{"formula": "Nb4BAs3", "sg": "R3m", "xc": "linear response in PBEsol", "electron-phonon coupling λ": 0.31}